Computed values

Formula & Symmetry & Case & Method & Remark & Result \\
\hline
Hf3Zr5S4 & Cm & - & r2SCAN+SOC & doubtful: it includes the strain energy of another functional's geometry & formation energy -1.2 eV per atom \\
SmMoO4F & P21/c & (001) surface, ending in O over F (out of OF), O (out of OF) and Mo & r²SCAN & 4f levels left out & filled surface states above valence top 0.15 eV; tensile surface stress averaged over directions 0.8 N/m \\
intermetallic Pt$_{8}$NiPd & P4/m & biaxial ε$_{∥}$ = +0.8%, (001) plane & r²SCAN & doubtful: the run may have ended in a false, metastable or unconverged electronic or spin state & net magnetic moment 0.3 μB per atom \\
NaNiSO$_{4}$F & C2/c & - & r2SCAN+U and HSE06 & - & strongest infrared line 1096 cm-1; strongest infrared line's intensity 1000 km/mol; total infrared intensity 3941 km/mol; highest polar longitudinal frequency 1198 cm-1 \\